With r2SCAN, we obtain for ordered Ge0.5Sn0.5O2 [P2_1/c] a calculated smallest direct gap of 1.916 eV.
With PBE0, we obtain for Al2InNP2 [P3m1] (at 16 GPa) a calculated smallest direct gap of 1.938 eV.
Calculations on CdFrCl3 [Pm-3m] (+2.25% shear strain between [110] and [001]) with HSE06 yield a calculated smallest direct gap of 3.516 eV.
With QSGW, we obtain for wurtzite AlAs [P6_3mc] (+2.4% uniaxial strain along [0001]) a calculated smallest direct gap of 3.085 eV. Experimentally, unstrained AlAs (F-43m) has a smallest direct gap of 3.1 eV.
Calculations on Au4H4SeS3 [Cm] (-1.6% biaxial strain in the (100) plane) with r²SCAN+D3(BJ) yield a calculated smallest direct gap of 1.690 eV.
Calculations on GaAgSeTe [Cc] (at 6 GPa) with HSE06 yield a calculated smallest direct gap of 1.571 eV.
Calculations on the (11-20) surface of CdZn3Te4 [R3m] (8.7 Å film) with PBEsol+D3 yield a calculated smallest direct gap of 1.838 eV.
Calculations on BiLi3O4 [I4/mmm] with evGW@r²SCAN yield a calculated smallest direct gap of 3.416 eV.
With HSEsol, we obtain for Al3NAs2 [I-4m2] (at 16 GPa) a calculated smallest direct gap of 1.488 eV.
With PBEsol, we obtain for CaAg2Se2 [P-3m1] (on the lattice of SrAg2Se2) a calculated smallest direct gap of 0.388 eV.
With HSE12s, we obtain for Hg3PbSTe3 [Pmm2] a calculated smallest direct gap of 1.432 eV.
Calculations on ordered ScIn0.5Ga0.5O3 [P-3m1] (-3% uniaxial strain along [0001]) with RS-DDH yield a calculated smallest direct gap of 4.111 eV.
Calculations on Mg2CdZnS4 [P3m1] (+2.4% biaxial strain in the (0001) plane) with TASK yield a calculated smallest direct gap of 3.571 eV.
Calculations on BS [Fmm2] with HSE06+D3 yield a calculated smallest direct gap of 4.351 eV.
With HSE06, we obtain for Mg2Zn2SSe2Te [Amm2] a calculated smallest direct gap of 1.937 eV and a median photon energy of the optical transitions of 6.681 eV.
Calculations on Rb4HIBr2 [P2/m] with N12-SX yield a calculated smallest direct gap of 4.321 eV.